| crystal | space group | method | formation enthalpy [eV per atom] |
|---|---|---|---|
| Nb<sub>3</sub>Co<sub>2</sub>Al<sub>3</sub> intermetallic | P-62m | DFT-PBEsol | -0.28 |
| SrScCoRuAg | Cmcm | DFT-r2SCAN | -0.07 |
| Hf<sub>5</sub>Co<sub>3</sub> intermetallic | P6<sub>3</sub>/mcm | DFT-r2SCAN | -0.18 |
| strontium lead iodide SrPb<sub>3</sub>I<sub>8</sub> | R-3m | r2SCAN+rVV10 | -1.03 |
| Zr<sub>2</sub>FeCo intermetallic | Fm-3m | DFT-r2SCAN | -0.18 |
| Hf<sub>2</sub>CuRh intermetallic | P4/mmm | DFT-HSE06 | -0.53 |
| Ni3Fe2TiO8 | P2 | r2SCAN+U | -1.78 |
| Bi<sub>2</sub>S<sub>2</sub>Te | R3m | DFT (LDA) | -0.38 |